First-principles data

Q: What does r2SCAN meta-GGA give for Ag₃HgAsO₄ in P1, triclinic?
A: The magnetic moment is 0.00 μB/formula unit.

Q: What does r2SCAN meta-GGA give for Ti3C2Cl2 in R-3m?
A: The magnetic moment is 0.00 μB/formula unit.

Task: estimate the HISS result for TiRhCoPb in F-43m, cubic (remark: not the ground state).
Answer: magnetic moment 2.0 μB/formula unit

Task: estimate the r2SCAN meta-GGA result for BaCuCrAs₂ in I-4m2, tetragonal.
Answer: magnetic moment 3.0 μB/formula unit